* tetragonal PdPt12Sn3 (No. 123): r2SCAN cell volume 256.3 Å³, number of formula units Z 1
* AuAg4 (Immm): EAM (force field) cell volume 169.2 Å³, number of formula units Z 2
* cubic GeS2 (No. 205): PBE+D3(BJ) cell volume (12 atoms) 212.1 Å³
* rhombohedral CsK2BiF6 (No. 146): HSE06 cell volume (hexagonal axes, 30 atoms) 675.0 Å³
* rhombohedral Fr4MgP2 (No. 166): HSE06 cell volume (hexagonal axes, 21 atoms) 1014 Å³
* ZrSnO4 (C2/c): r2SCAN cell volume 275.3 Å³, number of formula units Z 4
* tetragonal VNbMo6 (No. 123): rev-vdW-DF2 cell volume 124.2 Å³, number of formula units Z 1, volume per atom 15.53 Å³
* zinc-blende IrN: rMS-RPBEl cell volume (Z = 4) 98.39 Å³, volume per atom 12.30 Å³